First-principles data

Calculations on a Sb substitutional on Si in monoclinic SiTeS (space group P21/c, No. 14) with r2SCAN+rVV10, against HSE06's band edges yield a donor level below the CBM of 1.86 eV, an acceptor ionization energy of 1.17 eV and a distance of the deepest charge transition level from the closer band edge of 1.17 eV. With r2SCAN, against HSE06's band edges, we obtain for an interstitial H atom in rhombohedral Al28SiC20 (space group R-3, No. 148) a donor level below the CBM of 0.77 eV, an acceptor ionization energy of 1.26 eV, a distance of the deepest charge transition level from the closer band edge of 0.77 eV and a defect formation energy of the +1 hydrogen interstitial at the valence band edge with respect to gaseous H2 of 0.22 eV. Calculations on a Tl substitutional on Pb in rhombohedral lead scandium niobate (space group R3, No. 146) with r2SCAN, against HSE06's band edges yield a donor level below the CBM of 2.78 eV, a dopant acceptor ionisation energy from the valence-band edge of 1.14 eV and a distance of the deepest charge transition level from the closer band edge of 1.14 eV. Calculations on interstitial H in InAl3Sb4 (space group Pmn21) with r2SCAN+rVV10, against HSE06's band edges yield a donor level below the CBM of 1.19 eV, an acceptor ionization energy of 0.24 eV, a distance of the deepest charge transition level from the closer band edge of 0.24 eV and a ΔE_form(H_i, q = +1) at the VBM of 1.57 eV. With a hydrogen-like model (on r2SCAN+rVV10's band mass), we obtain for an interstitial Be atom in orthorhombic In4Te3 (tetraindium tritelluride) (space group Pnnm, No. 58) (remark: a hydrogen-like estimate) a donor level below the CBM of 0.00 eV and a distance of the deepest charge transition level from the closer band edge of 0.01 eV. With r2SCAN+rVV10, against HSE06's band edges, we obtain for interstitial H in CuBe2GaTe4 (space group Pmn21) a donor level below the CBM of 1.07 eV, an acceptor ionization energy of 0.54 eV, a distance of the deepest charge transition level from the closer band edge of 0.54 eV and a ΔE_form(H_i, q = +1) at the VBM of 1.52 eV.